rocksalt barium selenide; GW (G0W0 from PBEsol); computed band-gap energy: 3.16 eV; vs lab value: band gap = 3.7 eV
orthorhombic CsCuH₂ (space group Immm); DFT (r2SCAN); magnetization M: 0.00 μB per atom